Computed values

hexagonal CaMgCuS$_3$ (P$\bar{6}$, hexagonal)
functional: DFT-PBEsol
volume of the conventional unit cell: 122.7 Å³
number of formula units Z: 1
volume per atom: 20.44 Å³

orthorhombic VCoSi (Pnma, orthorhombic)
functional: DFT-PBE
volume of the conventional unit cell: 144.4 Å³
number of atoms in the cell: 12

InGa6As3Sb4 (R3m)
functional: DFT-PBEsol
volume of the conventional unit cell (hexagonal axes): 1129 Å³
number of atoms in the cell: 42
volume per atom: 26.89 Å³

Mo3Cd (Pm-3n)
functional: DFT-HSE06
volume of the conventional unit cell (8 atoms): 128.3 Å³

LaRu2C2 (Fddd)
functional: DFT-r2SCAN
volume of the conventional unit cell (40 atoms): 564.4 Å³
volume per atom: 14.11 Å³

ScGaO3 (P63cm)
functional: DFT-HSE06
volume of the conventional unit cell: 325.8 Å³
number of atoms in the cell: 30

MgMn3As2 (P4/nmm)
functional: DFT-r2SCAN
volume of the conventional unit cell (12 atoms): 198.8 Å³
volume per atom: 16.57 Å³

K2AgCuF6 (Fm-3m)
functional: DFT-r2SCAN
volume of the conventional unit cell: 586.0 Å³
number of formula units Z: 4

Y4AuPSe2 (P2/m)
functional: DFT-r2SCAN
volume of the conventional unit cell (Z = 1): 194.2 Å³

orthorhombic MnPdAu (Cmmm, orthorhombic)
functional: DFT-r2SCAN
volume of the conventional unit cell (12 atoms): 188.5 Å³
volume per atom: 15.71 Å³

monoclinic AuInGeSe$_2$S$_2$ (C2, monoclinic)
functional: PET-OMat-S (machine-learned potential)
volume of the conventional unit cell (Z = 2): 357.9 Å³
volume per atom: 25.56 Å³

rhombohedral ZrTaCSi (R3m, rhombohedral)
functional: PET-OMAD-S (machine-learned potential)
volume of the conventional unit cell (hexagonal axes, Z = 3): 176.1 Å³

Y2GaAl2N5 (R3m)
functional: DFT (LDA)
volume of the conventional unit cell (hexagonal axes): 394.1 Å³
number of formula units Z: 3

trigonal TaMoS$_3$Te (P3m1, trigonal)
functional: r2SCAN+D3(BJ)
volume of the conventional unit cell (6 atoms): 122.1 Å³

tetragonal Ti$_3$Fe$_2$Pd (P4/mmm, tetragonal)
functional: MACE-MPA-0 (machine-learned potential)
volume of the conventional unit cell: 83.15 Å³
number of formula units Z: 1
volume per atom: 13.86 Å³

orthorhombic ZnGeN2 (Pna21)
functional: PET-MAD-S 1.6 (machine-learned potential)
volume of the conventional unit cell (Z = 4): 181.5 Å³